r2SCAN meta-GGA gives Ba3 O9 Sb2 Zn1 (P-3m1) a one-dimensional rms displacement of Ba atoms at 298 K of 0.073 Å, a one-dimensional rms displacement of Zn atoms at 298 K of 0.079 Å, a one-dimensional rms displacement of Sb atoms at 298 K of 0.053 Å and a one-dimensional rms displacement of O atoms at 298 K of 0.088 Å.
r2SCAN meta-GGA gives Hf2 N2 S1 (P-3m1) a one-dimensional rms displacement of Hf atoms at 298 K of 0.056 Å, a one-dimensional rms displacement of N atoms at 298 K of 0.066 Å and a one-dimensional rms displacement of S atoms at 298 K of 0.075 Å.
r2SCAN meta-GGA gives Cu1 In1 La1 (P-62m) a one-dimensional rms displacement of La atoms at 298 K of 0.098 Å, a one-dimensional rms displacement of Cu atoms at 298 K of 0.113 Å and a one-dimensional rms displacement of In atoms at 298 K of 0.096 Å.
r2SCAN meta-GGA predicts that Ruddlesden–Popper NaPrTiO4 has a one-dimensional rms displacement of Na atoms at 298 K of 0.145 Å, a one-dimensional rms displacement of Pr atoms at 298 K of 0.071 Å, a one-dimensional rms displacement of Ti atoms at 298 K of 0.066 Å and a one-dimensional rms displacement of O atoms at 298 K of 0.099 Å.
r2SCAN+U+rVV10 gives VO(OH)2 (C2/c) a one-dimensional rms displacement of V atoms at 298 K of 0.069 Å, a one-dimensional rms displacement of O atoms at 298 K of 0.087 Å and a one-dimensional rms displacement of H atoms at 298 K of 0.135 Å.
r2SCAN+U predicts that Cr1 F1 O3 Se1 (P-1) has a one-dimensional rms displacement of Cr atoms at 298 K of 0.063 Å, a one-dimensional rms displacement of Se atoms at 298 K of 0.072 Å, a one-dimensional rms displacement of O atoms at 298 K of 0.093 Å and a one-dimensional rms displacement of F atoms at 298 K of 0.102 Å.
r2SCAN meta-GGA gives Mn3Pt (P-4m2) a one-dimensional rms displacement of Mn atoms at 298 K of 0.078 Å and a one-dimensional rms displacement of Pt atoms at 298 K of 0.071 Å.
r2SCAN meta-GGA predicts that Ag3SnP7 (P21/m) has a one-dimensional rms displacement of Ag atoms at 298 K of 0.109 Å, a one-dimensional rms displacement of Sn atoms at 298 K of 0.088 Å and a one-dimensional rms displacement of P atoms at 298 K of 0.085 Å.